First-principles data

ScNbSi2O8 (I-4m2), holes
functional: HSE06 + spin-orbit coupling
highest power factor normalised by the relaxation time at 300 K with a Seebeck coefficient of magnitude no less than 100 microvolts per K: 9.0 ×10¹⁰ W/(m K² s)

Rb3H2I (P-3m1)
functional: r2SCAN+rVV10
E_above_hull: 40 meV atom⁻¹
E_coh per atom: 2.15 eV/atom
D_calc: 3.18 g/cm^3
formation energy with SOC: -0.711 eV/atom

Na2O7P2Pd (#15), antisite Na on the Pd sublattice
functional: r2SCAN with HSE06 band edges
remark: further charges may be stable
number of unpaired electrons (q = 0): 1
number of unpaired electrons (q = -1): 0.00

Al6Cd4O12S (#217), temperature: 600 K
functional: r2SCAN meta-GGA
C_V per unit volume: 2.48 MJ/(m³ K)
third-order anharmonic force in classically sampled thermal configurations as a percent of the harmonic force: 22

MgSO4·H2O (C2/c)
functional: r2SCAN with HSE06 band edges
remark: only lower bounds
p-type limit of E_F − E_V: 1.27 eV
n-type Fermi-level limit below the conduction band edge: 3.24 eV

CuPd2Zn (#225), (110) biaxial strain, ε = -1.6%
functional: r2SCAN meta-GGA
calculated bandgap: 0.00 eV

Ga4Pd2Sc (#166), -2% uniaxial deformation along [11-20]
functional: r2SCAN meta-GGA
c-axis lattice parameter: 21.55 Å
D_calc: 7.682 g/cm^3
average nearest-neighbor distance: 2.578 Å
distance from gallium to the closest atom in its first coordination shell: 2.541 Å
largest Ga–ligand distance in the first coordination shell: 3.027 Å
mean transverse strain ε_trans: 0.770 %

RbLiZnSe2 (I-4m2)
functional: HSE06 hybrid DFT
calculated minimum vertical gap between the valence and conduction bands: 2.92 eV
calculated SOC-corrected band gap: 2.78 eV
calculated SOC-corrected minimum direct gap: 2.78 eV

Ca8CuGa2 (C2/m)
functional: r2SCAN meta-GGA
average Bader charge of Ca: 1.15 e
average Bader charge of Cu: -3.18 e
average Bader charge of Ga: -3.03 e

La2Hf2O5Se2 (I4/mmm)
functional: GW (G₀W₀@r2SCAN)
quasiparticle weight at the valence band maximum: 0.79
Z(CBM): 0.80

FeGaLa2O6 (#14)
functional: r2SCAN+U
D_calc: 6.88 g/cm^3
decomposition energy (negative if stable): 11 meV atom⁻¹

Br7Na3Pu (#8)
functional: r2SCAN+U
shortest Pu–Br distance: 2.74 Å
shortest Na–Br distance: 2.76 Å